First-principles data

crystal  space group  theory  atomization energy per atom [eV/atom]
1T-HfTe2  P-3m1  r2SCAN+rVV10  4.88